First-principles data

La4Rh2Ag5 (P2/m) by r2SCAN → mean Bader charge on lanthanum atoms 1.41 e, mean Bader charge on rhodium atoms -1.23 e, mean Bader charge on silver atoms -0.63 e
tetragonal lanthanum copper phosphide (La2Cu6P5) (I4/mmm) by r2SCAN → mean Bader charge on lanthanum atoms 1.63 e, mean Bader charge on copper atoms 0.26 e, mean Bader charge on phosphorus atoms -0.96 e
Ca8Rh3Pt2 (Cmmm) by r2SCAN → mean Bader charge on calcium atoms 1.26 e, mean Bader charge on rhodium atoms -1.91 e, mean Bader charge on platinum atoms -2.16 e
monoclinic C9H9F3N2O3S (P21) by r2SCAN+rVV10 → mean Bader charge on carbon atoms 0.72 e, mean Bader charge on hydrogen atoms 0.20 e, mean Bader charge on oxygen atoms -1.22 e, mean Bader charge on nitrogen atoms -1.30 e, mean Bader charge on sulfur atoms 0.05 e, mean Bader charge on fluorine atoms -0.68 e
hexagonal C2 Sb1 Sc4 Sn1 (P-6m2) by r2SCAN → mean Bader charge on scandium atoms 1.65 e, mean Bader charge on tin atoms -1.08 e, mean Bader charge on carbon atoms -2.25 e, mean Bader charge on antimony atoms -1.02 e
trigonal potassium calcium lanthanum chloride (KCaLaCl6) (P-31c) by r2SCAN+rVV10 → mean Bader charge on potassium atoms 0.88 e, mean Bader charge on calcium atoms 1.60 e, mean Bader charge on lanthanum atoms 2.13 e, mean Bader charge on chlorine atoms -0.77 e
tetragonal intermetallic Y2Mg17Ru4 (I-42m) by r2SCAN → mean Bader charge on yttrium atoms 1.22 e, mean Bader charge on magnesium atoms 1.18 e, mean Bader charge on ruthenium atoms -5.60 e
triclinic As1 Bi25 O39 (P1) by r2SCAN → mean Bader charge on bismuth atoms 1.82 e, mean Bader charge on arsenic atoms 2.75 e, mean Bader charge on oxygen atoms -1.24 e
orthorhombic sodium tin chloride (Na4SnCl6) (Cmcm) by r2SCAN → mean Bader charge on sodium atoms 0.88 e, mean Bader charge on tin atoms 1.37 e, mean Bader charge on chlorine atoms -0.82 e
tetragonal hafnium zirconium niobium nitride (Hf2ZrNbN) (P4/mmm) by r2SCAN → mean Bader charge on hafnium atoms 1.00 e, mean Bader charge on zirconium atoms 1.14 e, mean Bader charge on niobium atoms -1.09 e, mean Bader charge on nitrogen atoms -2.04 e
cubic As1 F6 Rb2 (Fm-3m) by r2SCAN → mean Bader charge on rubidium atoms 0.92 e, mean Bader charge on arsenic atoms 2.51 e, mean Bader charge on fluorine atoms -0.73 e
BaSb2F8 (C2/m) by r2SCAN+rVV10 → mean Bader charge on barium atoms 1.78 e, mean Bader charge on antimony atoms 2.24 e, mean Bader charge on fluorine atoms -0.78 e
monoclinic C3H8AgN5O2 (P21) by r2SCAN+rVV10 → mean Bader charge on silver atoms 0.54 e, mean Bader charge on carbon atoms 1.04 e, mean Bader charge on oxygen atoms -0.96 e, mean Bader charge on nitrogen atoms -1.07 e, mean Bader charge on hydrogen atoms 0.45 e
orthorhombic sodium strontium chloride (Na5SrCl7) (Cmcm) by r2SCAN → mean Bader charge on sodium atoms 0.88 e, mean Bader charge on strontium atoms 1.64 e, mean Bader charge on chlorine atoms -0.86 e
cubic zirconium rhodium arsenide (ZrRhAs) (F-43m) by r2SCAN → mean Bader charge on zirconium atoms 1.71 e, mean Bader charge on rhodium atoms -1.01 e, mean Bader charge on arsenic atoms -0.70 e
RbLiUCl5 (C2/c) by r2SCAN+U → mean Bader charge on rubidium atoms 0.89 e, mean Bader charge on lithium atoms 0.91 e, mean Bader charge on uranium atoms 2.15 e, mean Bader charge on chlorine atoms -0.79 e